DFT results

r²SCAN+U gives orthorhombic MnFe3O5 [Cmcm] a conventional cell volume (36 atoms) of 368.3 Å³.

r2SCAN gives tetragonal CsRbPtH4 [I-4m2] a cell volume V (Z = 2) of 318.0 Å³ and a volume per atom of 22.72 Å³.

PET-OMat-S (machine-learned potential) predicts that rhombohedral AgMn4O8 [R-3m] has a conventional cell volume (hexagonal axes, 39 atoms) of 513.5 Å³ and a volume per atom of 13.17 Å³.

r2SCAN gives triclinic GdAgCuI5 [P-1] a conventional cell volume of 595.5 Å³ and a number of atoms in the cell of 16.

HSE06 predicts that orthorhombic Rb2PtS2 [Immm] has a volume of the unit cell of 266.0 Å³, a number of atoms in the cell of 10 and a volume per atom of 26.60 Å³.

SevenNet-l3i5 (machine-learned potential) predicts that monoclinic TaWSi4 [C2/m] has a cell volume of 170.7 Å³ and a number of formula units Z of 2.

PET-OMat-S (machine-learned potential) gives trigonal GaAlAs2 [P3m1] a unit-cell volume of 189.4 Å³, a number of formula units Z of 2 and a volume per atom of 23.67 Å³.

PBEsol gives monoclinic KAlS2 [C2/c] a unit cell volume of 417.0 Å³ and a number of formula units Z of 4.

r²SCAN+rVV10 gives rhombohedral PbSb2S4 [R-3m] a volume of the conventional unit cell (hexagonal axes, 21 atoms) of 520.9 Å³.

HISS predicts that tetragonal TiAu2 [I4/mmm] has a cell volume V of 103.3 Å³ and a number of formula units Z of 2.

r2SCAN gives tetragonal Au4NF [I-4m2] a volume of the conventional unit cell of 203.0 Å³ and a number of formula units Z of 2.

PBEsol gives monoclinic Mg2Cd2HgSSe4 [Pm] a unit cell volume (20 atoms) of 535.8 Å³.

r2SCAN gives triclinic Cs2HgZn2H6 [P-1] a unit cell volume (11 atoms) of 242.8 Å³ and a volume per atom of 22.07 Å³.

r2SCAN gives cubic LuRu2Sn [Fm-3m] a unit-cell volume (Z = 4) of 274.4 Å³.

PBEsol predicts that Ti2Zr2N [P4/mmm] has a cell volume V of 79.52 Å³ and a number of atoms in the cell of 5.

r2SCAN predicts that Ce2RhPt4Si3 [P4/nmm] has a conventional cell volume (Z = 2) of 356.8 Å³ and a volume per atom of 17.84 Å³.

r²SCAN+rVV10 gives AgCl3 [R-3m] a conventional cell volume (hexagonal axes, 12 atoms) of 304.0 Å³.

SevenNet-l3i5 (machine-learned potential) predicts that monoclinic Ge4N4SO [Cm] has a cell volume V (20 atoms) of 299.6 Å³.

r2SCAN predicts that LaAlC [Cmcm] has a unit cell volume of 226.8 Å³ and a number of formula units Z of 4.

HSE06 gives LiSiB [F-43m] a cell volume of 131.8 Å³ and a number of atoms in the cell of 12.

r2SCAN predicts that orthorhombic CaY5Au6 [Cmmm] has a unit-cell volume of 553.9 Å³ and a number of formula units Z of 2.

PBE gives monoclinic Zr2TiMoSi4 [Pm] a cell volume (8 atoms) of 129.3 Å³.

PET-OMAD-S (machine-learned potential) predicts that orthorhombic PtRh3 [Cmmm] has a volume of the unit cell of 110.7 Å³, a number of atoms in the cell of 8 and a volume per atom of 13.84 Å³.

PET-OMAD-S (machine-learned potential) predicts that TlVO3 [Pbcm] has a volume of the unit cell (Z = 4) of 325.7 Å³.

SevenNet-l3i5 (machine-learned potential) predicts that Cs2CdCl2F2 [I4/mmm] has a unit cell volume of 432.2 Å³ and a number of formula units Z of 2.

PBEsol gives monoclinic MgAgSeSO6 [Cm] a unit cell volume (20 atoms) of 283.3 Å³.

r²SCAN+rVV10 gives monoclinic Tl2HfCl2F4 [C2/m] a cell volume of 374.4 Å³ and a number of formula units Z of 2.

r2SCAN gives tetragonal AgSbSe2 [P4/mmm] a cell volume V (4 atoms) of 94.05 Å³.

MACE-MPA-0 (machine-learned potential) predicts that monoclinic WHf5Cr2N8 [Cm] (remark: not the ground state; doubtful) has a volume of the conventional unit cell of 356.0 Å³, a number of formula units Z of 2 and a volume per atom of 11.13 Å³.

BEEF-vdW gives trigonal NbTaSi2C4 [P3m1] a cell volume V of 99.50 Å³ and a number of formula units Z of 1.

r²SCAN+D4 gives SiSe [Pnma] a cell volume of 175.7 Å³ and a number of atoms in the cell of 8.

r2SCAN predicts that trigonal Pb2SSe [P3m1] has a unit-cell volume of 116.4 Å³ and a number of formula units Z of 1.